Computed values

Crystal & Symmetry & Case & Method & Average surface stress (f$_{xx}$ + f$_{yy}$)/2 (positive in tension) [N/m] \\
\hline
NdMgSn(101) slab & I4/mmm, No. 139 & terminated by half a layer of Mg over Nd & r2SCAN meta-GGA & 0.5 \\
Sc$_3$S$_2$(01$\bar{1}$5) slab & R$\bar{3}$m, No. 166 & terminated by Sc over S, Sc and S & r2SCAN meta-GGA & 1.2 \\
KInTe$_2$(100) slab & I4/mcm, No. 140 & terminated by Te over KIn & r2SCAN+rVV10 & 0.2 \\
Sc2CrB6 & Pbam & (100) surface, ending in B over half a plane of B and Sc & r2SCAN meta-GGA & 0.9 \\
BaP$_2$(001) slab & P2$_1$/c, No. 14 & terminated by P over Ba and P & r2SCAN+rVV10 & 0.8 \\
Bi3In5S12 & C2/m & (100) surface, ending in S over S and In & r2SCAN meta-GGA & 1.1 \\
CaAu4Si2 & Cmmm & (001) surface, ending in half a plane of CaAu2 over Au2Si2 & r2SCAN meta-GGA & 1.3 \\
Ba$_3$CdTa$_2$O$_9$(01$\bar{1}$2) slab & P$\bar{3}$m1, No. 164 & terminated by half a layer of O over BaTa & r2SCAN meta-GGA & 0.6 \\
CuZn2InSe4 & I-42m & (101) surface, ending in half a plane of Cu over Se & r2SCAN meta-GGA & -0.1 \\
Zr$_6$FeZn$_2$(10$\bar{1}$0) slab & P$\bar{6}$2m, No. 189 & terminated by Zr over Zn & r2SCAN meta-GGA & 0.6 \\
CaPt$_2$O$_4$(110) slab & P4$_2$/mmc, No. 131 & terminated by half a layer of CaO$_2$ over Pt and 2 O & r2SCAN meta-GGA & 0.8 \\
In2GeSe & I-42d & (001) surface, ending in half a plane of In over GeSe & r2SCAN+rVV10 & 0.4 \\
SrBiTaO$_6$(10$\bar{1}$0) slab & P$\bar{3}$1c, No. 163 & terminated by Bi (out of BiTa) over half a layer of O, half a layer of O, Ta (out of BiTa) and Sr$_2$O$_4$ & r2SCAN meta-GGA & 0.5 \\
Au$_2$Sb$_3$Xe$_2$F$_{19}$(01$\bar{1}$) slab & P$\bar{1}$, No. 2 & terminated by half a layer of F over F, half a layer of F and Sb & r2SCAN+rVV10 & 0.2 \\
AgSn2TeS3 & R-3m & (01-15) surface, ending in half a plane of Sn over 2 S & r2SCAN+rVV10 & 0.1 \\
ZrCrP(001) slab & Pnma, No. 62 & terminated by Zr over P & r2SCAN meta-GGA & 1.0 \\
Ni2CuSn & Fm-3m & (110) surface, ending in Ni2CuSn over Ni2CuSn & r2SCAN meta-GGA & 3.2 \\
Nb$_2$O$_3$F$_3$(10$\bar{1}$1) slab & R$\bar{3}$m, No. 166 & terminated by half a layer of OF$_2$ over Nb & r2SCAN meta-GGA & -0.5 \\
Ag$_7$ZnF$_{12}$(10$\bar{1}$1) slab & R$\bar{3}$, No. 148 & terminated by half a layer of Ag over F & r2SCAN meta-GGA & -0.1 \\
PtAlSi(110) slab & F$\bar{4}$3m, No. 216 & terminated by PtAlSi over PtAlSi & r2SCAN meta-GGA & 0.5 \\
MoSi$_2$O$_6$(110) slab & C2/c, No. 15 & terminated by O over MoO & r2SCAN+U & 2.2 \\
Ag$_2$S(102) slab & Cmcm, No. 63 & terminated by Ag$_2$S over Ag$_2$S & r2SCAN meta-GGA & 0.2 \\
L12 ThIn$_3$(111) slab & - & terminated by ThIn$_3$ over ThIn$_3$ & r2SCAN meta-GGA & 1.4 \\
HfWSi(100) slab & Pnma, No. 62 & terminated by Si over W & r2SCAN meta-GGA & 2.8 \\